AlInCa (Pnma)
functional: r²SCAN
unscreened Drude plasma frequency ħω_p: 3.39 eV
minimum unscreened plasma energy over polarizations: 2.60 eV
lowest plasmon energy ħω_pl: 12.06 eV
αs (opaque sample): 42 %
visible light transmittance of a 10 nm film: 15 %
width of the energy range where the principal components of Re ε differ in sign: 0.00 eV

MgNiMoO(PO4)2 (Pnma)
functional: r2SCAN+U
VB effective density of states at 300 K: 1.2e+20 cm^-3
separation of the two highest valence bands in the VBM spin channel: 0.00 eV
energy separation between the spin-up and spin-down valence-band maxima: 1.38 eV

BaMn2P2O8 (C2)
functional: HSE
size of the largest magnetic moment inside any manganese atomic sphere: 4.14 μ_B

NbFe2 (Fd-3m)
functional: r²SCAN
bulk modulus B: 178 GPa

Sr2InSbO6 (P21/c), electrons
functional: HSE06 + spin-orbit coupling
Seebeck coefficient α for a doping density of 1e+18/cm³ at 600 K: -448 uV/K
Seebeck coefficient α for a doping density of 1e+19/cm³ at 600 K: -254 uV/K
Seebeck coefficient α for a doping density of 1e+20/cm³ at 600 K: -94 uV/K

AlInAgLiSe4 (I-4), (101)-oriented surface
functional: r2SCAN+rVV10
specific surface energy: 0.53 J m⁻²

PtLaAl (P4/nmm)
functional: GGA-PBEsol
average DOS within approximately ±0.2 eV of the Fermi level: 0.713 states/eV per atom
arithmetic mean of the Voigt and Reuss shear moduli: 15.12 GPa
Hill-averaged Young's modulus: 42.78 GPa
C11: 125.8 GPa
C12: 68.80 GPa
C13: 74.83 GPa

C16H18N2 (P-1)
functional: r2SCAN+rVV10 shifted to the HSE06 gap
n at 589 nm along the indicatrix axis 36° from the crystallographic c axis: 1.58
refractive index n at 31° from [010] (λ = 589 nm): 1.91
refractive index at 589 nm in a direction 33° from the a axis: 2.79